DFT results

Task: estimate the r²SCAN result for Sr3Pd8Au intermetallic (R-3m).
Answer: states at the Fermi level 0.57 per eV per atom

Q: What does r²SCAN+rVV10 give for Nd2CoSb4 (P-4m2)?
A: The shear modulus is 39 GPa and the Young's modulus is 98 GPa.

Task: estimate the r²SCAN result for Ru2Ir intermetallic (Pnma).
Answer: resistivity times mean free path along worst axis 7.11 ×10⁻¹⁶ Ω m²

Q: What does r²SCAN+rVV10 give for a Bi2Al4O9(010) (Pbam)/SrMg2Sb2(10-11) (P-3m1) junction?
A: The work of separation is 0.58 J/m², the shortest distance across is 2.04 Å and the interface dipole is -1.05 eV.

Q: What does r²SCAN give for Sc3GaN (Pm-3m)?
A: The vibrational free energy (50 K) is 48 meV/atom, the vibrational free energy (100 K) is 47 meV/atom, the vibrational free energy (200 K) is 34 meV/atom, the vibrational free energy (298 K) is 13 meV/atom, the vibrational free energy (600 K) is -91 meV/atom and the vibrational free energy (1000 K) is -288 meV/atom.

Q: What does r²SCAN give for MgAl2Si2 (magnesium aluminum silicide) (P-3m1)?
A: The resistivity times mean free path, ρλ (along c) is 59.50 10⁻¹⁶ Ω m².

Task: estimate the r²SCAN+rVV10 result for non-crystalline Ge0.42Se0.58 (remark: a learned potential made the glass).
Answer: density 4.53 g/cm³

Q: What does r²SCAN+D3(BJ) give for ZnCsSbBr6 (P312)?
A: The mean electronic relative permittivity is 3.481, the long-wavelength refractive index (mean over directions) is 1.866 and the birefringence (extraordinary less ordinary index) is -0.253.

Task: estimate the r²SCAN result for K2CdPb (Cmcm).
Answer: formation energy -0.3 eV per atom

Q: What does r²SCAN+rVV10 give for Sc5Sb4Se (Immm)?
A: The magnetic moment is 0.0 μB per atom.

Task: estimate the r²SCAN+rVV10 result for Y2InAs (yttrium indium arsenide) (R-3m).
Answer: mean Bader basin volume (Y) 17.2 Å³, mean Bader basin volume (In) 41.1 Å³ and mean Bader basin volume (As) 32.5 Å³

Q: What does r²SCAN with HSE06 band edges give for the point defect Sr_Ag in Ag2Ta4O11 (silver tantalum oxide) (R-3c) (remark: further charges may be stable)?
A: The transition level above valence band (+1/0) is 4.13 eV and the transition level below conduction band (+1/0) is 0.00 eV.